Calculated properties

Task: estimate the r²SCAN+rVV10 and r²SCAN result for Cs3SbO3 (space group P213).
Answer: longitudinal e_max 0.05 C/m2, maximum longitudinal piezoelectric strain coefficient 2.2 pC/N, largest shear piezoelectric modulus d 3.7 pC/N, magnitude of the hydrostatic piezoelectric strain constant 0.0 pC/N, piezoelectric voltage constant g_33 maximized over crystal orientation 31.2 mV m/N and largest squared electromechanical coupling coefficient for thickness vibration 0.1 %

Task: estimate the r2SCAN result for trigonal Ga2In2MgSr (space group P-3m1, No. 164).
Answer: gallium 4p occupation number per atom 2.5 and band center ε_4p − E_F of occupied Ga states -2.79 eV

Task: estimate the PBEsol result for the (100) surface of VSiSb (space group P4/nmm) (7.0 Å film).
Answer: surface energy σ 1.8 J/m²

Q: What does r²SCAN+rVV10 give for CsDyS2 (space group P63/mmc) (at 600 K)?
A: The median mean free path of heat-carrying phonons is 12 nm, the median group velocity of heat-carrying phonons is 2.0 km s⁻¹ and the median lifetime of heat-carrying phonons is 6.4 ps.